Simulation summary

Within r2SCAN, CeAg2Ga (Fm-3m) is found to have a second-order elastic constant C12 of 66.34 GPa, a second-order elastic constant C44 of 4.73 GPa, a largest atomic spin magnetic moment of 0.943 Bohr magnetons, a Voigt-Reuss-Hill Poisson ratio ν_VRH of 0.455, a longitudinal sound velocity vl (polycrystalline) of 3.167 km s⁻¹ and a polycrystalline transverse sound velocity of 0.912 km s⁻¹.